First-principles data

With r²SCAN, we obtain for Sc4PTe2Se [P2/m] a wavelength (dip in reflectance) of 470 nm and a reflectance (dip in reflectance) of 26 %.

Calculations on BaCuSbTe3 [#11] with r²SCAN+rVV10 yield a shear modulus of 20.8 GPa, a Young's modulus of 52.5 GPa, a Poisson ratio of 0.26, a density of 6.05 g/cm³, a hydrostatic bulk modulus of 36.0 GPa and a universal anisotropy index of 0.76.

Calculations on CaMgSe2 [R-3m] with r²SCAN yield a strongest infrared line of 183 cm-1, a strongest infrared line's intensity of 1005 km/mol, a total infrared intensity of 1522 km/mol and a highest polar longitudinal frequency of 303 cm-1.

Calculations on amorphous Ta15.7Si10.8Hf4.3O69.3 with r²SCAN+rVV10 (remark: a learned potential made the glass; the cells have voids) yield a harmonic heat capacity (100 K) of 0.144 J/(g K), a harmonic heat capacity (150 K) of 0.212 J/(g K), a harmonic heat capacity (200 K) of 0.267 J/(g K), a harmonic heat capacity (250 K) of 0.310 J/(g K), a harmonic heat capacity (300 K) of 0.344 J/(g K) and a harmonic heat capacity (400 K) of 0.392 J/(g K).

Calculations on CaFeO3 [P21/c] with r²SCAN+U yield a magnetisation of 0.87 T and a spin polarisation at Fermi level of 100 %.

Calculations on a europium atom occupying a barium lattice site in Ba2MgBi2 [#36] (Wyckoff 4a (0, 0.03, 0), at the chemical potential limit that most favors the defect) with r²SCAN+rVV10 with HSE06 band edges (remark: further charges may be stable) yield a formation energy with Fermi level at valence band top (charge +1) of 0.09 eV and a formation energy with Fermi level at valence band top (charge 0) of 0.05 eV.

With r²SCAN with HSE06 band edges, we obtain for a sulfur atom occupying a phosphorus lattice site in BeP2 [#15] (on the 8f position with (x, y, z) = (0.17, 0.06, 0.92)) a unpaired electrons (charge +1) of 0.00 and a unpaired electrons (charge 0) of 1.

With r²SCAN, we obtain for HfZrTiNi4As4 [#6] an elastic constant (C46) of -3.1 GPa.

Calculations on MoN [#221] with r²SCAN yield a net magnetic moment of 0.00 μB/atom.

With r²SCAN with HSE06 band edges, we obtain for antisite arsenic on the aluminum sublattice in Al2AsP [#115] (under the most favorable growth conditions for the defect) a formation energy with Fermi level at valence band top (charge +2) of -0.21 eV, a formation energy with Fermi level at valence band top (charge +1) of 0.44 eV, a formation energy with Fermi level at valence band top (charge 0) of 1.61 eV, a formation energy with Fermi level at valence band top (charge -1) of 4.04 eV and a formation energy with Fermi level at valence band top (charge -2) of 6.34 eV.

With r²SCAN, we obtain for NaBrO4·H2O [#15] a mean Bader basin volume (Na) of 8.4 Å³, a mean Bader basin volume (H) of 2.3 Å³, a mean Bader basin volume (Br) of 9.5 Å³ and a mean Bader basin volume (O) of 18.8 Å³.

With r²SCAN, we obtain for Sc4RhPt2 [R-3m] a plasma frequency of 3.79 eV, a rms Fermi velocity of 5.36 ×10⁵ m/s, a resistivity times mean free path of 18.8 ×10⁻¹⁶ Ω m², a lowest plasma frequency of 3.64 eV, a highest plasma frequency of 3.86 eV and a resistivity times mean free path along best axis of 17.9 ×10⁻¹⁶ Ω m².

Calculations on GeCu3 [#194] with HSE yield a volume of 12.8 Å³/atom.

Calculations on ScPd4CuGa2 [#123] with r²SCAN yield a shear modulus of 31.4 GPa, a Young's modulus of 88.2 GPa, a Poisson ratio of 0.41, a density of 9.45 g/cm³, a hydrostatic bulk modulus of 155 GPa and a universal anisotropy index of 6.6.

Calculations on ZrSb2 [#140] with r²SCAN yield a nearest neighbours (Sb–Sb) of 2.84 Å and a nearest neighbours (Zr–Sb) of 3.05 Å.

With r²SCAN, we obtain for LaCo2Ir2B4 [#81] a volume of 11.9 Å³/atom.

Calculations on Pb3W/ZrO2 with r²SCAN (remark: a learned potential made the glass; this method failed a lab check: effective work function on HfO₂) yield an effective work function of 4.129 eV.

With MS0, we obtain for FeNiP [#189] a net magnetic moment of 0.62 μB/atom.

Calculations on MnIr(110) grown on Pt2Si(101) with r²SCAN+rVV10 yield a work of separation of 3.53 J/m², a shortest distance across of 2.46 Å and a contact potential of -0.18 eV.

With G0W0 with the Wannier-Mott model (from r²SCAN), we obtain for Al2CTe [#122] (remark: with the binding by the Wannier-Mott model) a theoretical optical gap by G0W0 and the Bethe-Salpeter equation of 1.68 eV.

Calculations on Zn7P10 [#43] with r²SCAN + spin-orbit coupling yield a undoped conductivity over relaxation time (900 K) of 0.00027 ×10¹⁸ per Ω m s.

Calculations on TeSe3O [#1] with r²SCAN+rVV10 yield a volume of 25.6 Å³/atom.

With GGA-PBEsol, we obtain for CoTi3Cu4 [#99] (+5.4% [110]/[001] shear strain) a reflectance at 589 nm of 63.11 %, a refractive index at 589 nm of 2.679, an extinction coefficient at 589 nm of 3.939, a refractive index at 193 nm of 1.066 and an extinction coefficient at 193 nm of 2.007.

Calculations on Mn2Sn3O8 [#186] with a test of r²SCAN's magnetic order (no splitting calculated) (remark: not an altermagnet) yield a mean altermagnetic splitting in HSE06 of 0.000 eV.

Calculations on Sr2MgAu [Amm2] with GGA-PBEsol yield a phonon-limited resistivity at 300 K of 25.4 μΩ cm.

With r²SCAN+U, we obtain for Y4MgCr3O12 [#2] an electrons per atom (filled shells, Y 4d) of 1.2, a band centre from the valence band top (filled shells, Y 4d) of -3.73 eV, an electrons per atom (filled shells, Cr 3d) of 4.0, a band centre from the valence band top (filled shells, Cr 3d) of -2.72 eV, an electrons per atom (filled shells, O 2p) of 5.0 and a band centre from the valence band top (filled shells, O 2p) of -3.21 eV.

With r²SCAN, we obtain for Sr3Pd7B2 [#166] an elastic constant (C11) of 176 GPa, an elastic constant (C12) of 76.5 GPa, an elastic constant (C13) of 53.7 GPa, an elastic constant (C33) of 173 GPa, an elastic constant (C44) of 30.4 GPa and an elastic constant (C14) of 5.6 GPa.

Calculations on EuAuP [#194] with r²SCAN yield an interband ε2 (0.5 eV) of 32, an interband ε2 (0.75 eV) of 23, an interband ε2 (1 eV) of 14, an interband ε2 (1.25 eV) of 7.7, an interband ε2 (1.5 eV) of 7.4 and an interband ε2 (2 eV) of 11.

Calculations on LaPS [#62] with r²SCAN yield an electron density of states mass of 0.36 m_e, an effective density of conduction states at 300 K of 5.5e+18 per cm³, a distance to the next conduction band of 0.39 eV, a hole mass of 2.6 m_e, a hole density of states mass of 4.0 m_e and an effective density of valence states at 300 K of 2e+20 per cm³.

With r²SCAN+U shifted to the HSE06 gap, we obtain for Bi17W3O33 [#1] a theoretical onset above band gap of 0.29 eV, a direct absorption at 589 nm of 7.0 per μm and an efficiency of an ideal solar cell 0.5 μm thick by direct absorption of 27.3 %.

Calculations on antisite tellurium on the cadmium sublattice in Cd4Te3Se [#25] (Wyckoff 1a (0, 0, 0), at the chemical potential limit that most favors the defect) with r²SCAN+rVV10 with HSE06 band edges (remark: further charges may be stable) yield a formation energy with Fermi level at valence band top (charge +2) of 0.76 eV, a formation energy with Fermi level at valence band top (charge +1) of 0.89 eV, a formation energy with Fermi level at valence band top (charge 0) of 1.40 eV, a formation energy with Fermi level at valence band top (charge -1) of 2.74 eV and a formation energy with Fermi level at valence band top (charge -2) of 4.02 eV.

With r²SCAN, we obtain for Ca4In3Si [#25] a field gradient Vzz (Si) of 2.32 ×10²¹ V/m² and a field gradient's asymmetry (Si) of 0.83.